## Y2SiTe [I41/amd]
DFT (r2SCAN) results
conventional cell volume (16 atoms): 440.6 Å³

## monoclinic Ge2ScSbTe5 [Cm, No. 8]
MACE-MPA-0 (machine-learned potential) results
volume of the unit cell (Z = 2): 564.3 Å³
volume per atom: 31.35 Å³

## rhombohedral indium gold antimonide InAu2Sb [R-3m, No. 166]
MS0 results
cell volume (hexagonal axes): 266.0 Å³
number of atoms in the cell: 12
volume per atom: 22.17 Å³

## orthorhombic Nb-V-Ni compound NbVNi2 [Imma, No. 74]
MS-PBEl results
volume of the unit cell: 210.0 Å³
number of formula units Z: 4
volume per atom: 13.12 Å³